r²SCAN + SOC gives Li$_{5}$CrBr$_{4}$Cl$_{4}$ (Cmmm) an orbital moment μ$_{L}$ of Cr for spins parallel to the c axis of -0.004 μB and an orbital moment μ$_{L}$ of Br for spins parallel to the c axis of 0.001 μB.
r²SCAN + SOC predicts that Hf$_{2}$CrFe$_{3}$ (R$\bar{3}$m) has an orbital moment μ$_{L}$ of Hf for spins parallel to the c axis of -0.008 μB, an orbital moment μ$_{L}$ of Cr for spins parallel to the c axis of -0.082 μB, an orbital moment of Cr for a-axis magnetisation of -0.032 μB and an orbital moment of Fe for a-axis magnetisation of 0.041 μB.
r²SCAN + SOC gives V$_{5}$Ru$_{6}$Pd (Immm) an orbital moment of Pd for a-axis magnetisation of 0.008 μB and an orbital moment μ$_{L}$ of Pd for spins parallel to the c axis of 0.006 μB.
r²SCAN + SOC predicts that Ni$_{2}$CoSi (P2$_{1}$/m) has a m$_{orb}$(Co) for M ∥ b of 0.048 μB.
r²SCAN + SOC predicts that V$_{2}$CrAs$_{4}$ (C2/m) has a m$_{orb}$(V) for M ∥ b of -0.009 μB.
r²SCAN + SOC gives BaFeSi3 (I4mm) an orbital moment μ$_{L}$ of Ba for spins parallel to the c axis of -0.002 μB and an orbital moment of Ba for a-axis magnetisation of -0.001 μB.
r²SCAN + SOC predicts that VNi$_{14}$Pt (P4/mmm) has an orbital moment μ$_{L}$ of V for spins parallel to the c axis of -0.019 μB and a m$_{orb}$(V) for M ∥ [110] of -0.002 μB.
r²SCAN + SOC gives Co$_{3}$RuIr$_{4}$ (P4/mmm) an orbital moment of Ru for a-axis magnetisation of -0.018 μB.
r²SCAN + SOC predicts that Fe$_{3}$Ni$_{12}$Pd (P4/mmm) has an orbital moment μ$_{L}$ of Pd for spins parallel to the c axis of 0.028 μB and an orbital moment of Pd for a-axis magnetisation of 0.019 μB.
r²SCAN + SOC predicts that C6H8FeKN3O10 (P2/c) has an orbital magnetic moment of iron with spins along [1 0 −0.69] of 0.040 μB and an orbital magnetic moment of iron with spins along [1 0 0.69] of 0.030 μB.
r²SCAN + SOC predicts that HfMnB$_{4}$ (Cmmm) has an orbital moment μ$_{L}$ of Mn for spins parallel to the c axis of 0.039 μB.
r²SCAN + SOC gives MnPtCuZn (F$\bar{4}$3m) a m$_{orb}$(Cu) for M ∥ [1 $\bar{1}$ 1] of 0.004 μB, a m$_{orb}$(Pt) for M ∥ [110] of 0.019 μB and a m$_{orb}$(Cu) for M ∥ [110] of 0.002 μB.
r²SCAN + SOC predicts that Cu2NiSbS4 (I-42m) has a m$_{orb}$(Ni) for M ∥ [110] of 0.067 μB.
r²SCAN + SOC gives Sc$_{2}$Cr$_{2}$C$_{3}$ (C2/m) a m$_{orb}$(Cr) for M ∥ b of -0.006 μB.
r²SCAN + SOC predicts that Sc12Co6In (Im-3) has an orbital moment of Sc for a-axis magnetisation of -0.002 μB and an orbital moment of Co for a-axis magnetisation of 0.032 μB.
r²SCAN + SOC gives Na$_{5}$CoO$_{2}$Te (P4/mmm) an orbital moment μ$_{L}$ of Co for spins parallel to the c axis of 0.011 μB and an orbital moment of Co for a-axis magnetisation of 0.067 μB.